DFT results

Task: estimate the r²SCAN result for intermetallic Ti6WCo5 in Cmmm.
Answer: unit cell volume (24 atoms) 330.2 Å³

Q: What does rev-vdW-DF2 give for GeIn2Te4 in R-3m?
A: The volume of the unit cell (hexagonal axes) is 631.3 Å³ and the number of atoms in the cell is 21.

Task: estimate the r²SCAN result for intermetallic Ta3Ag in Pm-3n.
Answer: unit-cell volume 141.7 Å³ and number of formula units Z 2

Q: What does TM give for intermetallic Sc2HfPt2 in P-3m1?
A: The cell volume is 100.9 Å³ and the number of formula units Z is 1.